## Zn3SeS2 (space group Cc)
DFT (r2SCAN) results
lattice thermal conductivity along a at 300 K by the Boltzmann equation in r2SCAN: 18.69 W/(m K)
lattice thermal conductivity along b at 300 K by the Boltzmann equation in r2SCAN: 16.58 W/(m K)
lattice thermal conductivity along c at 300 K by the Boltzmann equation in r2SCAN: 18.90 W/(m K)
free path beyond which half of the heat is carried at 300 K by the Boltzmann equation in r2SCAN: 215.8 nm
mean lattice thermal conductivity with one isotope of each element at 300 K by the Boltzmann equation in r2SCAN: 18.80 W/(m K)
share of the heat-carrying phonons' scattering that is by four-phonon collisions at 300 K by the Boltzmann equation in r2SCAN: 14.3 %

## ordered NiSe₀.₅S₀.₅ (space group Cmm2, No. 35)
DFT (r2SCAN) results
rms displacement along one axis at 298 K (Ni): 0.109 Å
rms displacement along one axis at 298 K (Se): 0.108 Å
rms displacement along one axis at 298 K (S): 0.107 Å

## CuRh₂Ti (space group Pmmn, No. 59)
DFT (r2SCAN) results
field gradient Vzz (Ti): -0.01 ×10²¹ V/m²
field gradient Vzz (Rh): -1.73 ×10²¹ V/m²
field gradient's asymmetry (Rh): 0.83
field gradient Vzz (Cu): 0.10 ×10²¹ V/m²
field gradient's asymmetry (Cu): 0.19
quadrupole coupling size (Cu): 0.507 MHz

## alpha-GaAgO₂ (space group R3̄m, No. 166)
DFT (r2SCAN) results
energy of formation: -1.4 eV/atom